Calculated properties

Calculations on monoclinic Mg$_{3}$Cd$_{4}$HgSe$_{8}$ (Pm) with MACE-MPA-0 (machine-learned potential) yield a cell volume (16 atoms) of 467.1 Å³.
With EAM (force field), we obtain for tetragonal FePd$_{3}$Co$_{3}$Al (P$\bar{4}$m2) a cell volume (Z = 1) of 106.8 Å³ and a volume per atom of 13.35 Å³.
Calculations on monoclinic BiSbSTeSe (Cm) with r²SCAN+D3(BJ) yield a cell volume (Z = 4) of 579.1 Å³.
Calculations on trigonal In$_{2}$GaN$_{2}$As (P3m1) with PET-OMAD-S (machine-learned potential) yield a cell volume of 105.2 Å³ and a number of atoms in the cell of 6.
With PBE, we obtain for EuNi2As2 (I4/mmm) a cell volume of 171.3 Å³, a number of atoms in the cell of 10 and a volume per atom of 17.13 Å³.
Calculations on triclinic C$_{2}$H$_{4}$FNO (P$\bar{1}$) with r²SCAN+D3(BJ) yield a cell volume of 152.4 Å³, a number of formula units Z of 2 and a volume per atom of 8.464 Å³.
With PET-OMat-S (machine-learned potential), we obtain for bridgmanite (MgSiO3) (Pnma) a cell volume of 167.9 Å³ and a number of formula units Z of 4.
With PET-MAD-S 1.6 (machine-learned potential), we obtain for NbMoV8Si6 (I-42m) a cell volume of 430.5 Å³ and a number of formula units Z of 2.
With PBEsol, we obtain for cubic GeSiO$_{3}$ (Pm$\bar{3}$m) a cell volume (Z = 1) of 45.98 Å³.
Calculations on rhombohedral Pb$_{2}$CGe (R3m) with SevenNet-l3i5 (machine-learned potential) yield a cell volume (hexagonal axes) of 272.3 Å³ and a number of atoms in the cell of 12.
With PBE+D3(BJ), we obtain for trigonal Sn$_{2}$SSe$_{2}$Te (P3m1) a cell volume (6 atoms) of 155.0 Å³.
With r2SCAN, we obtain for Ca3Ni2 (C2/m) a cell volume (Z = 4) of 494.6 Å³.